LaZrTaO$_{6}$ (P321, No. 150) / r²SCAN, harmonic / high-to-low edge ratio of the lowest-lying vibrational band gap at the r2SCAN level (1 if no gap opens) 1.04 / zero-point vibrational energy (ZPVE) from the r2SCAN meta-GGA 63.2 meV per atom / DFT (r2SCAN) vibrational entropy at T = 298 K 194.4 J/(mol K)
chalcopyrite copper aluminum telluride (CuAlTe2) / PBEsol / lowest optical phonon frequency at Γ (imaginary shown as negative) 54.88 cm-1 / direction-averaged CLTE at room temperature 6.878 ppm/°C / overall Grueneisen parameter (T = 300 K) 0.825 / heat capacity at constant pressure (300 K) 94.20 J/(mol K) / S_298.15 150.52 J/(mol K) [observed: linear thermal expansion coefficient = 9.13 10⁻⁶/K (chalcopyrite, powder, 298 K, average over directions, (2a+c)/3, X-ray diffraction)]